Simulation summary

Sc3Au2Cu [P4/mmm]
functional: DFT (r2SCAN)
volume of the conventional unit cell: 111.5 Å³
number of formula units Z: 1
volume per atom: 18.58 Å³

Cu6TeSe6 [R-3m]
functional: hybrid DFT (HSE06)
volume of the conventional unit cell (hexagonal axes, Z = 3): 813.7 Å³
volume per atom: 20.86 Å³

Ti₈Mo₂NiPt intermetallic [#139]
functional: hybrid DFT (HSE06)
volume of the conventional unit cell (Z = 2): 373.7 Å³

NiCu₅Ga₂ intermetallic [#55]
functional: DFT (r2SCAN)
volume of the conventional unit cell (16 atoms): 190.9 Å³